Simulation summary

Task: estimate the HSE06 result for tetragonal Lu3PdNi2 in P4/mmm, No. 123.
Answer: volume of the unit cell 113.0 Å³ and number of formula units Z 1